Within DFT-r2SCAN, LaMg5Ir2 (space group Immm) is found to have a calculated band gap with spin-orbit coupling of 0.00 eV.
Within DFT-r2SCAN, Al₂Ir₂Si (space group P-3m1) is found to have a calculated band gap with spin-orbit coupling of 0.00 eV.
Within DFT-HSE06, Ta₂Tl₂O₇ (space group Fd-3m) is found to have a calculated band gap with spin-orbit coupling of 0.00 eV.
Within DFT-r2SCAN, AuLa₅ (space group Cm) is found to have a calculated band gap with spin-orbit coupling of 0.00 eV.